First-principles data

Compound  Space group  System  Method  Remark  Result  experimental value
Tl4SeS2  Cmcm  -  r²SCAN+rVV10  -  opaque-surface solar absorptance α_sol 67 %; visible transmittance T_vis at a film thickness of 10 nm 46 %; width of the hyperbolic region 0.00 eV; mean interband ε″ (800–2500 nm) 6.5  -
Pd2PtBi6  P-31m  -  r²SCAN+rVV10  -  total DOS at the Fermi energy calculated with SOC 0.47 per eV per atom  -
Y3Ru2Cd  P4/mmm  -  r2SCAN  -  average volume per atom 21.8 Å^3/atom  -
Zr2Zn3Al3  Pmmm  -  r2SCAN  -  average net Bader charge per Zr atom 1.07 e; average net Bader charge per Zn atom -0.65 e; average net Bader charge per Al atom -0.06 e  -
beryllium diphosphide  C2/c  electron self-trapping  r2SCAN  no self-trapped carrier was found  energy gain of the trapped state over the delocalized state 0.00 eV  -
Ca3Mg2Rh  C2/c  -  r2SCAN  -  average volume per atom 27.2 Å^3/atom  -
wolframite-type GaTaO4  P2/c  -1.2% biaxial strain in the (001) plane  r2SCAN  -  lowest q = 0 optical phonon frequency ν_opt (minus sign if imaginary) 117.5 cm⁻¹  -
AgHg6F12  R-3  -  r2SCAN  -  magnetization M 0.00 μ_B/atom  -
Ba2In2Sb2P  P-1  -  r²SCAN+rVV10  -  ωp 3.82 eV; √⟨v_F²⟩ 8.92 ×10⁵ m/s; ρ0λ product 31.9 ×10⁻¹⁶ Ω m²; smallest principal plasma frequency 1.12 eV; plasma frequency along the direction where it is highest 4.96 eV; ρ0λ along the best axis 19.2 ×10⁻¹⁶ Ω m²  -
MgAgGa4  P2/m  -  r2SCAN  -  4d orbital population per Ag atom (occupied states) 9.7; mean energy of the filled silver 4d states measured from the Fermi level -5.39 eV; 4s orbital population per Ga atom (occupied states) 1.3; mean energy of the filled gallium 4s states measured from the Fermi level -5.66 eV; 4p orbital population per Ga atom (occupied states) 2.2; mean energy of the filled gallium 4p states measured from the Fermi level -3.90 eV  -
Ba3YFe2O9  P3m1  -  r²SCAN+U and HSE06  -  elastic tensor component C11 208 GPa; elastic tensor component C12 72.8 GPa; elastic tensor component C13 72.0 GPa; elastic tensor component C33 220 GPa; elastic tensor component C44 47.6 GPa; elastic tensor component C14 2.6 GPa  -
V(110)/PdSe2 monolayer contact  -  -  r²SCAN+rVV10  the sheet didn't stay whole  unrelaxed work of adhesion 5.35 J/m²; monolayer–substrate separation 2.03 Å; work function Φ of the contact 5.01 eV; vacuum level shift on adding the 2D layer 0.168 eV  -
Rb2Ni2US4  C2/m  -  r2SCAN  -  dNN(Ni–S) 2.29 Å; dNN(U–S) 2.69 Å; dNN(Rb–S) 3.31 Å  -
Nb5Ni2  I4/mmm  at 16 GPa  mBEEF  -  calculated bandgap energy 0.00 eV  -
Sr2CaAl2Ge2  Immm  -  r2SCAN  -  average volume per atom 27.3 Å^3/atom  -
monoclinic Ba2ZnO3(001)/hexagonal CuScO2(11-22), fit 2  -  -  r²SCAN+rVV10  -  ideal work of separation 2.18 J/m²; shortest distance across the interface 1.85 Å; interfacial dipole energy -1.76 eV  -
Mg4Pt3Ag  R-3m  -  r2SCAN  -  R at λ = 450 nm 67 %; R at λ = 550 nm 66 %; R at λ = 633 nm 69 %; R at λ = 650 nm 70 %  -
La2AsSe  I4_1/amd  -  r²SCAN+rVV10  -  elastic tensor component C11 182 GPa; elastic tensor component C12 21.0 GPa; elastic tensor component C13 21.4 GPa; elastic tensor component C33 175 GPa; elastic tensor component C44 27.0 GPa; elastic tensor component C66 27.9 GPa  -
AgCuSbS4  Imma  -  r2SCAN  -  B/G 3.01; longitudinal sound velocity vL 4.45 km s⁻¹; transverse wave speed cT 2.13 km s⁻¹; Debye-averaged speed of sound 2.40 km s⁻¹; Debye temperature 260 K; lower limit of lattice thermal conductivity 0.64 W/m·K  -
GeCl3  R-3  -  optB88-vdW  -  enthalpy of formation -1.04 eV/atom  -
Pt2CoGe  Fmmm  -  r²SCAN+SOC  -  magnetocrystalline anisotropy K 1.00 MJ/m³  -
SrSn6Bi2  C2/m  -  r²SCAN+rVV10  -  volume-normalized absorption cross section of a small nanosphere in water (400–700 nm) 11 μm²/μm³; volume-normalized absorption cross section of a small nanosphere in water (700–1350 nm) 2.8 μm²/μm³  -
Y2Mo4O15  P21/c  Co on Mo's site, site 4e at 0.12 0.1 0.16, in the growth that favours it most  r²SCAN with HSE06 band edges  -  formation energy with the Fermi level at midgap 4.56 eV  -
Li4Ca2MgSi2N6  C2/m  Cu on Mg's site  r²SCAN with HSE06 band edges  -  zero-phonon line (ZPL) for hole capture at q = -1 2.49 eV; Franck-Condon shift dFC for capture of a hole by a center of charge -1 1.01 eV; mean phonon energy of the q → q + 1 hole-capture transition with q = -1 50 meV; lower limit of the Huang-Rhys parameter for hole capture at q = -1 20.2; classical nonradiative hole-trapping barrier (defect charge -1 before capture) 0.54 eV; PL band maximum ħω_max for radiative capture of a VBM hole in charge state -1 1.48 eV  -
Mn5Si3-type Y5Si3  -  -  r²SCAN+rVV10  -  mass per unit volume 4.47 g/cm3; energy relative to the most stable decomposition products -53 meV/atom; E_coh per atom 5.32 eV/atom; D(EF) 0.51 per eV per atom  density = 4.56 g/cm³ (X-ray)
Y8N7F  Fm-3m  -  r2SCAN  -  average volume per atom 14.6 Å^3/atom  -
C16H11N3  P-1  -  r²SCAN+rVV10  -  effective electron mass at 10° to the [011] direction 3.3 m_0; effective electron mass at 13° to the [01−1] direction 12 m_0; CB effective mass me* at 8° from the a* direction 18 m_0  -
NbMoPd  P4/nmm  -1% biaxial strain in the (001) plane  CHGNet 0.3.0 (machine-learned potential)  -  lowest q = 0 optical phonon frequency ν_opt (minus sign if imaginary) 56.04 cm⁻¹  -
amorphous Al2O3 with an Al3Mg metal gate  -  -  r2SCAN  a learned potential made the glass; this method failed a lab check: effective work function on HfO₂  effective metal work function 3.528 eV  -
InSbTe4  C2/m  -  HSE06+D3  -  average volume per atom 29.3 Å^3/atom  -
K3PuCl6  R-3  -  r²SCAN+U  -  enthalpy of formation -2.34 eV/atom  -
BaMgAg2V2O8  P-3  +2.25% uniaxial strain along [1-100]  HSE06  -  unit-cell parameter c 7.217 Å; mass per unit volume 5.226 g/cm3; nearest-neighbor distance averaged over all atoms 1.902 Å; distance from vanadium to the closest atom in its first coordination shell 1.661 Å; longest V bond length in the first coordination shell 1.724 Å; average Poisson strain -0.766 %  -